Simulation summary

BaTiO3 [Amm2] was studied in LDA, where its volume of the conventional unit cell equals 124.4 Å³ and its number of formula units Z equals 2.
ScYB₂S₆ [R3̄, No. 148] was studied in r²SCAN, where its volume of the conventional unit cell (hexagonal axes) equals 618.2 Å³, its number of atoms in the cell equals 30 and its volume per atom equals 20.61 Å³.
Ga₂In₂BAs₅ [C2, No. 5] was studied in PBEsol (remark: doubtful: it relaxed to a cell whose proportions differ from the given one's by over 8%), where its volume of the conventional unit cell equals 912.5 Å³ and its number of formula units Z equals 4.
Within PBEsol, MgRu2Al3 [P4/mmm] is found to have a volume of the conventional unit cell (6 atoms) of 87.96 Å³.
NdNi2Ge2 [I4/mmm] was studied in r²SCAN, where its volume of the conventional unit cell (10 atoms) equals 166.7 Å³ and its volume per atom equals 16.67 Å³.
Within SevenNet-l3i5 (machine-learned potential), Mn₂SeTe [P6̄m2, No. 187] is found to have a volume of the conventional unit cell (4 atoms) of 85.82 Å³ and a volume per atom of 21.46 Å³.
ReW₂ [Fmmm, No. 69] was studied in r²SCAN, where its volume of the conventional unit cell equals 186.9 Å³, its number of atoms in the cell equals 12 and its volume per atom equals 15.57 Å³.
Within PBEsol, Y2Zn17 [R-3m] is found to have a volume of the conventional unit cell (hexagonal axes, 57 atoms) of 868.0 Å³ and a volume per atom of 15.23 Å³.
Within r2SCAN-L, diamond-cubic Ge [Fd3̄m, No. 227] is found to have a volume of the conventional unit cell of 186.2 Å³ and a number of atoms in the cell of 8.
Y₄Te₃ [R3̄m, No. 166] was studied in PBEsol, where its volume of the conventional unit cell (hexagonal axes) equals 616.1 Å³ and its number of formula units Z equals 3.
Sn₃Si [P3m1, No. 156] was studied in PBE, where its volume of the conventional unit cell equals 129.9 Å³ and its number of formula units Z equals 1.
Within LDA, LiSi₂As₃ [Cmc2₁, No. 36] is found to have a volume of the conventional unit cell (24 atoms) of 500.2 Å³.
Ca₂P₂O₇ [C2/m, No. 12] was studied in r²SCAN, where its volume of the conventional unit cell (22 atoms) equals 287.1 Å³.
Within PET-OMat-S (machine-learned potential), InAl₃La₄Se₈ [Cm, No. 8] is found to have a volume of the conventional unit cell of 818.8 Å³ and a number of atoms in the cell of 32.
wurtzite SiC was studied in AM05, where its volume of the conventional unit cell equals 41.18 Å³ and its number of formula units Z equals 2.
Within r2SCAN+rVV10, Al₂MgS₄ [P3̄m1, No. 164] is found to have a volume of the conventional unit cell (Z = 1) of 143.6 Å³.
Within r2SCAN+D3(BJ), Hf₂H₄SeS₃ [Cm, No. 8] is found to have a volume of the conventional unit cell (20 atoms) of 392.7 Å³ and a volume per atom of 19.63 Å³.
AlWO₄ [C2/m, No. 12] was studied in TM, where its volume of the conventional unit cell equals 239.9 Å³, its number of atoms in the cell equals 24 and its volume per atom equals 9.997 Å³.
In₂Zn₂Ag₃ [P1̄, No. 2] was studied in r²SCAN, where its volume of the conventional unit cell (Z = 1) equals 131.4 Å³ and its volume per atom equals 18.77 Å³.
NiCoFe₂ [Pmmm, No. 47] was studied in SevenNet-0 (machine-learned potential), where its volume of the conventional unit cell equals 45.51 Å³, its number of atoms in the cell equals 4 and its volume per atom equals 11.38 Å³.
B4N3As [Cm] was studied in PET-OMat-S (machine-learned potential), where its volume of the conventional unit cell equals 123.4 Å³, its number of formula units Z equals 2 and its volume per atom equals 7.713 Å³.
Within r2SCAN+rVV10, AgBa₇Sb₂O₂ [I4/mmm, No. 139] is found to have a volume of the conventional unit cell of 820.1 Å³, a number of formula units Z of 2 and a volume per atom of 34.17 Å³.
FeLuSi [Cmcm, No. 63] was studied in mBEEF (remark: doubtful), where its volume of the conventional unit cell (Z = 4) equals 192.5 Å³.
Within MACE-MPA-0 (machine-learned potential), AuAg2PdIn [R3m] is found to have a volume of the conventional unit cell (hexagonal axes) of 278.7 Å³, a number of atoms in the cell of 15 and a volume per atom of 18.58 Å³.
Ga₂In₄PtLa [P4/mmm, No. 123] was studied in PET-OMat-S (machine-learned potential), where its volume of the conventional unit cell (8 atoms) equals 188.0 Å³ and its volume per atom equals 23.50 Å³.
PtLa₂Se [P4/mmm, No. 123] was studied in r²SCAN, where its volume of the conventional unit cell (4 atoms) equals 113.1 Å³.
Zn₅Hg₂O₇ [I4̄m2, No. 119] was studied in HSE12s+SOC, where its volume of the conventional unit cell equals 367.6 Å³ and its number of atoms in the cell equals 28.
Within HSE06, Pt2Cu5Ni [I4/mmm] is found to have a volume of the conventional unit cell (Z = 2) of 201.9 Å³.
FeHfSi [Pnma, No. 62] was studied in PBEsol, where its volume of the conventional unit cell (12 atoms) equals 169.6 Å³.
Y2Pt4PbGa [P-3m1] was studied in PET-OMat-S (machine-learned potential), where its volume of the conventional unit cell equals 163.2 Å³, its number of formula units Z equals 1 and its volume per atom equals 20.40 Å³.
NiCu2Sn [Pmmn] was studied in PBEsol, where its volume of the conventional unit cell equals 106.1 Å³ and its number of atoms in the cell equals 8.
Cu₃Nb [P4/mmm, No. 123] was studied in r²SCAN, where its volume of the conventional unit cell equals 52.64 Å³ and its number of atoms in the cell equals 4.